Task: estimate the DFT-r2SCAN result for CaCu<sub>3</sub>S<sub>3</sub> (R-3).
Answer: electric field gradient V<sub>zz</sub> at Ca -0.52 ×10²¹ V/m², calcium electric field gradient (EFG) asymmetry parameter 0.00, Ca quadrupolar coupling magnitude 0.512 MHz, highest zero-field quadrupole resonance frequency of the Ca nuclei 0.110 MHz, electric field gradient V<sub>zz</sub> at Cu 1.33 ×10²¹ V/m² and copper electric field gradient (EFG) asymmetry parameter 0.36

Q: What does r2SCAN+rVV10 give for C<sub>5</sub>H<sub>15</sub>B<sub>10</sub>IO<sub>2</sub> (P-1)?
A: The electric field gradient V<sub>zz</sub> at I is 78.0 ×10²¹ V/m², the iodine electric field gradient (EFG) asymmetry parameter is 0.03, the I quadrupolar coupling magnitude is 1297 MHz and the highest zero-field quadrupole resonance frequency of the I nuclei is 389 MHz.

Q: What does r2SCAN+rVV10 and r2SCAN give for ordered Ba<sub>0.5</sub>Ca<sub>0.5</sub>Te (R-3m)?
A: The Froehlich coupling parameter of the electron polaron is 1.39, the electron polaron binding energy is 31 meV, the electron polaron effective mass is 0.49 m_e, the Fröhlich coupling constant α for holes is 1.43, the E<sub>b</sub> (hole polaron) is 32 meV and the polaron mass for holes is 0.55 m_e.

Q: What does DFT-r2SCAN give for perovskite NaSbO3 (Pnma) (at 300 K)?
A: The phonon thermal conductivity along the a axis is 8.0 W m-1 K-1, the κ<sub>ph</sub> ∥ b is 8.1 W m-1 K-1 and the lattice part of the thermal conductivity along c is 8.9 W m-1 K-1.

Q: What does DFT-r2SCAN give for FO<sub>3</sub>SeTb (P2<sub>1</sub>/m) (remark: 4f levels left out)?
A: The E<sub>hull</sub> is 15 meV/atom and the density is 4.98 g cm⁻³.

Q: What does r2SCAN+U give for Mn15O20Br6 (Fm-3m)?
A: The Mn RMS displacement per axis at 298 K is 0.070 Å, the O RMS displacement per axis at 298 K is 0.077 Å and the Br RMS displacement per axis at 298 K is 0.095 Å.

Q: What does DFT-r2SCAN give for Sc2Ga2Al3 (C2/m)?
A: The stiffness coefficient c<sub>46</sub> is -1.5 GPa.

Q: What does DFT-HSE06 give for Ca<sub>2</sub>CuInO<sub>3</sub>S (P4/nmm)?
A: The calculated electronic band gap is 1.97 eV.